The (001) surface of SrSiS3 (space group C2/m) (ending in SrS3 over 2 Si, from the bulk band edges) was studied in HSE, where its surface electron affinity equals 2.1 eV.

The (110) surface plane of tetragonal barium peroxide (BaO2 termination above BaO2, from the bulk band edges) was studied in HSE, where its surface electron affinity equals 0.5 eV.

Within r2SCAN+rVV10, the (001) surface plane of As2SO6 (space group P21212, #18) (2 O termination above As2S, from the bulk band edges) is found to have a surface electron affinity of 2.5 eV.

Within GGA-PBEsol, the (10-10) surface of Pb2Sn4S3Se3 (space group P-3m1) (7.2 Å film) is found to have a surface electron affinity of 4.4 eV.